Compound, Symmetry, System, Method, Electronic specific-heat coefficient γ [mJ/(mol K²)]
Fe₄IrAl₅, P4/mmm, "(110) surface, 6.1 Å slab", PBEsol+DMFT, 127.6
ZrMnZn4, F-43m, -, PBEsol+DMFT, 48.672
WZr4TiN6, P4mm, -, PBEsol+DMFT, 11.99
Ni₃CuAl₃, R3m, "(112̄0) surface, 4.0 Å slab", PBEsol+DMFT, 47.404
LaNiGe₃, I4mm, -, PBEsol+DMFT, 2.810
Pt₅Rh, P4/mmm, -, PBEsol+DMFT, 29.988
ScNbMn₂, P4/mmm, -, PBEsol+DMFT, 64.52
Ta₃NiPt, Fmm2, -, PBEsol+DMFT, 8.745